Calculated properties

Within r2SCAN+rVV10, Zn2GaTe4 (I-42m, tetragonal) is found to have a modulus of the gallium nuclear quadrupole coupling e²Qq/h of 2.05 MHz, a highest NQR transition frequency for Ga of 1.02 MHz, a main component Vzz of the EFG tensor at Te of 18.7 ×10²¹ V/m² and a η of the EFG at Te of 0.69.

Within DFT-r2SCAN, CsSbPoO6 (Imma) is found to have a modulus of the antimony nuclear quadrupole coupling e²Qq/h of 83.4 MHz, a highest NQR transition frequency for Sb of 24.9 MHz, a main component Vzz of the EFG tensor at Po of -13.6 ×10²¹ V/m² and a η of the EFG at Po of 0.93.